At the r²SCAN+U level, CsTl2CeF6 [P21/c, No. 14] shows a magnetization M of 0.10 Bohr magnetons per atom. According to r2SCAN meta-GGA, tetragonal Ti$_2$CuGa [P4/mmm] has a magnetization M of 0.45 Bohr magnetons per atom. At the r2SCAN meta-GGA level, Sc4Si [Fm-3m] shows a magnetization M of 0.64 Bohr magnetons per atom. At the r2SCAN meta-GGA level, ZnGa2SnN4 [Pc] shows a magnetization M of 0.00 Bohr magnetons per atom. According to r2SCAN meta-GGA, orthorhombic Al$_2$TaO$_4$N [Pnma] has a magnetization M of 0.00 Bohr magnetons per atom. According to r2SCAN meta-GGA, trigonal HfFe$_8$Al$_3$ [P3m1] has a magnetization M of 0.00 Bohr magnetons per atom. According to r2SCAN meta-GGA, monoclinic YbNbF$_7$ [P2$_1$/m] has a magnetization M of 0.00 Bohr magnetons per atom. At the r2SCAN meta-GGA level, rhombohedral InCrSe$_2$ [R-3m] shows a magnetization M of 0.00 Bohr magnetons per atom. At the r2SCAN meta-GGA level, AuCrSnS3 [Cmcm, No. 63] shows a magnetization M of 0.00 Bohr magnetons per atom. At the r²SCAN+rVV10 level, C10H16Cu3N10Zn [P-1] shows a magnetization M of 0.03 Bohr magnetons per atom. According to r2SCAN meta-GGA, rhombohedral Zr$_2$Co$_{17}$ [R-3m] has a magnetization M of 1.45 Bohr magnetons per atom. At the r²SCAN+U level, trigonal LiSnVCl$_6$ [P-31c] shows a magnetization M of 0.00 Bohr magnetons per atom. According to r2SCAN meta-GGA, tetragonal RbAuO [I4/mmm] has a magnetization M of 0.00 Bohr magnetons per atom. According to rVV10, cementite (Fe$_3$C) [Pnma] has a magnetization M of 1.34 Bohr magnetons per atom. When Fe3C (Pnma) is measured, the saturation moment per atom is 1.2 μB (cementite, 291 K, average per Fe atom at 18 C). According to revTPSS, FeSi-type CoSi has a magnetization M of 0.00 Bohr magnetons per atom. According to r²SCAN+rVV10, rhombohedral NaTi$_4$Te$_8$ [R-3m] (remark: the magnetic order is undecided) has a magnetization M of 0.09 Bohr magnetons per atom.